{"formula": "Y2BiInO7", "sg": "C222_1, No. 20", "xc": "r²SCAN", "unit cell volume (Z = 4) [Å³]": 608.1}
{"formula": "Mg2Cu3Ge", "sg": "R-3m", "xc": "r²SCAN", "unit cell volume (hexagonal axes) [Å³]": 261.5, "number of formula units Z": 3}
{"formula": "CuBSe2", "sg": "C222, No. 21", "xc": "r2SCAN+rVV10", "unit cell volume (Z = 6) [Å³]": 401.8}
{"formula": "RbCdYBr3Cl3", "sg": "P1, No. 1", "xc": "optB88-vdW", "remark": "doubtful: it relaxed to a cell whose proportions differ from the given one's by over 8%", "unit cell volume (Z = 1) [Å³]": 304.4}
{"formula": "Sr2TiBiO6", "sg": "P4/mmm, No. 123", "xc": "SevenNet-0 (machine-learned potential)", "unit cell volume [Å³]": 144.7, "number of formula units Z": 1}
{"formula": "CrZn3P4", "sg": "Pc, No. 7", "xc": "r2SCAN+rVV10", "unit cell volume (16 atoms) [Å³]": 270.1}
{"formula": "cinnabar-type mercury selenide", "xc": "r²SCAN", "unit cell volume (Z = 3) [Å³]": 167.1}
{"formula": "La3Fe5O12", "sg": "R3", "xc": "r²SCAN", "unit cell volume (hexagonal axes, Z = 3) [Å³]": 700.2, "volume per atom [Å³]": 11.67}
{"formula": "PdSn4", "sg": "Ccce, No. 68", "xc": "PBE", "unit cell volume (Z = 4) [Å³]": 499.5}
{"formula": "MnRhSb6", "sg": "C2/m, No. 12", "xc": "r²SCAN", "unit cell volume (32 atoms) [Å³]": 833.6, "volume per atom [Å³]": 26.05}
{"formula": "NaSr2Nb3O10", "sg": "P4/mmm, No. 123", "xc": "SevenNet-l3i5 (machine-learned potential)", "unit cell volume (16 atoms) [Å³]": 242.2}
{"formula": "RbY7Te20", "sg": "P-1", "xc": "r2SCAN+rVV10", "unit cell volume (56 atoms) [Å³]": 1748}